1. AuI [P42/ncm]: RPBE (remark: it relaxed far from the starting structure) unit cell volume 462.4 Å³, number of formula units Z 4
2. SnMnF6 [Fm-3m]: r2SCAN+U unit cell volume (32 atoms) 539.8 Å³
3. HgCd2Te3 [I-4m2]: DFT-PBEsol unit cell volume 409.1 Å³, number of formula units Z 2
4. ScMnCl5 [C2/c]: hybrid DFT (HSE06) unit cell volume (Z = 4) 817.3 Å³